YNi2B2C (I4/mmm) by r²SCAN -> directionally averaged linear thermal expansion coefficient α$_L$ at 1300 K 10.1 ppm/°C
Bi3FeO6 (Cmc21) by r2SCAN+U -> Weiss constant θ -3.4 K
Dy2S3 (Pnma) by GGA-PBE -> ΔE$_f$ -2.08 eV per atom
MgSiF6 (Fm-3m) by GGA-PBEsol -> volume 12.4 Å^3/atom
Ag$_2$NbF$_8$ (silver niobium fluoride) (C2/m) by HSE -> calculated band gap in one spin channel 4.26 eV
PdPtGa (Pnma) by r²SCAN -> color coordinate L* 82, CIELAB a* (+ red, − green) 0.00, CIELAB b* 8, CIELAB chroma 8
BaSr$_2$Nb$_4$O$_8$Te (P2$_1$/m) by r²SCAN -> ΔE$_f$ -2.73 eV per atom
ZnSb$_2$F$_{12}$ (P$\bar{1}$) by r2SCAN+rVV10 and r2SCAN -> electron Fröhlich coupling constant 3.62, electron polaron binding energy 172 meV, polaron effective mass m*$_p$ (electron) 1.5 m_0, mean longitudinal optical phonon energy 45 meV
Er$_3$B$_5$O$_{12}$ (Pmna) by HSE (remark: 4f levels left out) -> calculated smallest direct band-gap energy E$_g$,dir 7.19 eV
orthorhombic W$_2$C(111)/tetragonal HfSiS(001) junction by r2SCAN+rVV10 -> work of separation W$_{sep}$ 2.09 J m⁻², minimum atom–atom distance between film and substrate 2.40 angstrom, ΔΦ (film relative to the substrate) -0.31 eV
intermetallic HfAgAu (I4mm) by r²SCAN -> calculated E$_g$^SOC 0.00 eV
ZrNbHgC (zirconium niobium mercury carbide) (P$\bar{3}$m1) by r²SCAN -> C 2p orbital occupancy per atom 3.2, DOS-weighted average of E − E$_F$ over occupied C 2p states -3.79 eV
vertical ZrNI/GeH heterostructure of monolayers by r2SCAN+rVV10 with HSE06 band edges -> conduction band offset of the top layer with respect to the bottom layer -1.05 eV
GaAl4P5 (Imm2) by r²SCAN (remark: signs depend on the cell's orientation) -> Pockels tensor component r$_{13}$ -0.94 pm/V, Pockels tensor component r$_{51}$ -0.90 pm/V, Pockels tensor component r$_{42}$ 0.87 pm/V, Pockels tensor component r$_{23}$ 0.87 pm/V, Pockels tensor component r$_{33}$ -0.04 pm/V
NaBS2O8 (P2/c), O vacancy, site 4g at 0.33 0.34 0.81 by r2SCAN with HSE06 band edges (remark: further charges may be stable) -> zero-phonon line energy E$_{ZPL}$ for capture of an electron by the defect with charge +2 6.09 eV, lattice relaxation energy for electron capture by the +2 charge state 4.38 eV, average phonon energy for electron capture in charge state +2 36 meV, lower-bound Huang-Rhys factor for capture of an electron by the defect with charge +2 120.1, classical electron capture barrier ΔE$_b$ (initial charge +2) 0.17 eV, luminescence peak if a centre of charge +2 captures an electron radiatively 1.71 eV
intermetallic InGa$_5$Bi$_6$ (P3m1), (0001) in-plane biaxial strain of -2% by r²SCAN (remark: doubtful: differences from other cells or methods may come from unequal k-meshes, smearings or other settings; without LO-TO splitting) -> highest-frequency Γ mode without LO–TO splitting 184 cm-1
Ca$_2$CuZn$_2$P$_3$ (calcium copper zinc phosphide) (P6$_3$/mmc), hole carriers by r2SCAN + SOC (remark: The undoped crystal's own electrons and holes change the coefficient by 10 μV/K or more up to 10¹⁹ per cm³ at 600 K and up to 10¹⁹ at 900 K, and the second set's often at heavier doping and lower temperature too. Those values hang on the gap, and on giving electrons and holes the same relaxation time. r2SCAN usually makes a gap too narrow. HSE06 gives these bands a gap of 0.88 eV) -> absolute Seebeck coefficient S(T = 600 K) at doping level N = 1e+18 cm⁻³ 190 μV K⁻¹, absolute Seebeck coefficient S(T = 600 K) at doping level N = 1e+19 cm⁻³ 334 μV K⁻¹, absolute Seebeck coefficient S(T = 600 K) at doping level N = 1e+20 cm⁻³ 164 μV K⁻¹
intermetallic LaPt$_2$Sn$_2$ (P2$_1$/m) by r²SCAN -> Drude plasma frequency 4.18 eV, rms electron group velocity at E$_F$ 5.50 ×10⁵ m/s, ρ$_0$ × λ 16.3 ×10⁻¹⁶ Ω m², smallest principal plasma frequency 2.84 eV, largest principal plasma frequency 4.74 eV, ρ$_{0λ}$ along the best axis 12.8 ×10⁻¹⁶ Ω m²
Ba$_6$Zn$_6$HfS$_{14}$ (barium zinc hafnium sulfide) (I4/mcm) by r²SCAN -> electron effective mass m$_n$* (density of states) 3.8 m_0, N$_c$ at room temperature 1.8e+20 per cm³, CB1–CB2 separation 0.00 eV, effective hole mass 2.7 m_0, hole density-of-states effective mass 3.9 m_0, N$_V$ (300 K) 2e+20 per cm³
H as an interstitial at the interface of TiN(111) on Si(111), 0.65×10¹⁴ per cm² by r²SCAN (remark: another sort of site lies lower; an idealized interface; this method failed its lab check) -> dopant-induced shift of the electron Schottky barrier 0.00 eV
intermetallic Ba$_3$Sr$_2$Au$_2$ (C2/m) by r²SCAN -> total m$_s$ (with SOC) 0.34 μB per formula unit
Ni$_{15}$Ti$_4$O$_{24}$ (nickel titanium oxide) (P$\bar{3}$m1) by Boltzmann equation in r2SCAN+U (remark: without scattering by spins) -> ratio of κ$_{ph}$ along the most conductive direction to that along the least conductive (300 K, Boltzmann equation, r²SCAN+U) 1.08, r2SCAN+U BTE phonon thermal conductivity κ$_{ph}$ in the direction of poorest heat conduction at room temperature 14.69 W m⁻¹ K⁻¹, κ$_l$,avg at room temperature from r²SCAN+U 15.4 W m⁻¹ K⁻¹
intermetallic Ti$_6$TaFe$_5$ (Immm) by r²SCAN -> principal component of the electric field gradient at the tantalum site 3.98 ×10²¹ V/m², EFG asymmetry parameter η at the Ta site 0.87, abs(C$_Q$) for Ta 305 MHz, highest Ta NQR frequency 60.2 MHz
BaDy$_2$O$_4$ (barium dysprosium oxide) (Pnma) by r²SCAN (remark: 4f levels left out) -> energy above the convex hull 0.0 meV atom⁻¹, mass density 8.04 g/cm³
Pt2Te3 on AlGaN2(000-1) by r²SCAN -> interface energy E$_{int}$ 2.43 J m⁻²
CrAg8 (I4/mmm) by AM05 (remark: doubtful: it includes the strain energy of another functional's geometry) -> ΔE$_f$ 0.15 eV per atom
VB (Pnma) by r²SCAN -> average atomic basin volume of vanadium from Bader analysis 8.9 Å³, average atomic basin volume of boron from Bader analysis 9.1 Å³
Cs2K2Cd3O5 (P-1) by r2SCAN + SOC -> r2SCAN-calculated gap including spin-orbit effects 1.75 eV
VP$_2$S$_6$ (P1) by HSE -> calculated single-layer band gap 1.47 eV
intermetallic Ba$_4$ZnGa (P4/mmm) by r2SCAN+rVV10 -> unscreened Drude plasma energy 2.89 eV, lowest bare plasma energy over all polarisations 1.35 eV, position of the lowest plasmon resonance 8.34 eV, Q$_{LSP}$ (−ε′/ε″) at 633 nm 0.39, solar absorptance at zero transmittance 43 %, luminous transmittance T$_{lum}$ for a 10 nm thin film 44 %
ordered Cu$_2$MgSi$_{0.5}$Ge$_{0.5}$S$_4$ (Pm) by SevenNet-l3i5 (machine-learned potential) -> lowest zone-centre optic mode frequency (negative when imaginary) 55.04 cm-1
UPu$_2$N$_4$ (uranium plutonium nitride) (Pbam) by r²SCAN -> net magnetization 1.43 μ_B/atom